DFT results

When orthorhombic CuSbF4 [Cmmm, #65] is calculated with DFT-LDA, the unit cell volume is 170.5 Å³ and the number of atoms in the cell is 12.
We ran r2SCAN meta-GGA on tetragonal Be2Sr8GeSi5B4O28 [P-4, #81] and found that its unit cell volume is 571.7 Å³ and its number of formula units Z is 1.
We ran rigid-ion Morse (force field) on Sr2TiSnO6 [Pmm2] (remark: doubtful) and found that its unit cell volume (Z = 1) is 127.8 Å³.
We ran r2SCAN meta-GGA on orthorhombic Hg3Ti [Cmcm, #63] and found that its unit cell volume (16 atoms) is 345.6 Å³ and its volume per atom is 21.60 Å³.
When tetragonal NiLiO2 [I41/amd, #141] is calculated with r2SCAN+U, the unit cell volume (32 atoms) is 265.6 Å³.
We ran GGA-PBEsol on tetragonal AlMgYLa [P4mm, #99] and found that its unit cell volume is 105.3 Å³ and its number of atoms in the cell is 4.
We ran DFT-LDA on MnCoNiTl [F-43m] and found that its unit cell volume (Z = 4) is 208.9 Å³.
We ran r2SCAN+rVV10 on tetragonal Cu2Tl3Br2Cl5 [I4/mmm, #139] and found that its unit cell volume is 593.3 Å³, its number of atoms in the cell is 24 and its volume per atom is 24.72 Å³.
We ran r2SCAN meta-GGA on monoclinic Al2CuSe3Cl [Cm, #8] and found that its unit cell volume is 336.8 Å³, its number of atoms in the cell is 14 and its volume per atom is 24.05 Å³.
We ran r2SCAN+rVV10 on hexagonal Au3Nb4 [P6/mmm, #191] and found that its unit cell volume (7 atoms) is 123.6 Å³.
We ran GGA-PBEsol on trigonal In2Cu [P-3m1, #164] and found that its unit cell volume (Z = 1) is 60.19 Å³ and its volume per atom is 20.06 Å³.
When cubic InBSeF4 [F-43m, #216] is calculated with GGA-PBEsol, the unit cell volume is 374.0 Å³, the number of atoms in the cell is 28 and the volume per atom is 13.36 Å³.
When orthorhombic Zn2Mg3Cu [Amm2, #38] is calculated with SOGGA, the unit cell volume is 206.3 Å³ and the number of atoms in the cell is 12.
When orthorhombic In5N2Sb3 [Imm2, #44] is calculated with GGA-PBEsol, the unit cell volume (Z = 2) is 460.1 Å³ and the volume per atom is 23.00 Å³.
We ran PET-OMat-S (machine-learned potential) on monoclinic Cu4AgNi [Cm, #8] and found that its unit cell volume is 151.0 Å³, its number of atoms in the cell is 12 and its volume per atom is 12.59 Å³.
When Cu3S2Se [P-6m2] is calculated with DFT-LDA, the unit cell volume is 204.8 Å³ and the number of atoms in the cell is 12.
We ran GGA-PBEsol on BaMgZnBi2 [Cmc21] and found that its unit cell volume is 602.2 Å³ and its number of formula units Z is 4.
When tetragonal MoNbC [P4/nmm, #129] is calculated with r2SCAN meta-GGA, the unit cell volume (6 atoms) is 78.00 Å³.
When AuTeI [P21/c] is calculated with vdW-DF2, the unit cell volume is 457.4 Å³, the number of formula units Z is 4 and the volume per atom is 38.12 Å³.
We ran HSE06 hybrid DFT on L12 GaNi3 and found that its unit cell volume is 45.15 Å³ and its number of atoms in the cell is 4.
When Rb3K2AuSb2 [R-3m] is calculated with r2SCAN+SOC, the unit cell volume (hexagonal axes, 24 atoms) is 928.5 Å³.
We ran PET-OMAD-S (machine-learned potential) on triclinic Al2MoTi2 [P-1, #2] and found that its unit cell volume (5 atoms) is 77.92 Å³ and its volume per atom is 15.58 Å³.
When tetragonal ZnIrSr2C [P4/mmm, #123] is calculated with MACE-MPA-0 (machine-learned potential), the unit cell volume (5 atoms) is 120.8 Å³.
We ran r2SCAN+D4 on BiGe3Te2 [R-3m] and found that its unit cell volume (hexagonal axes) is 1059 Å³ and its number of atoms in the cell is 36.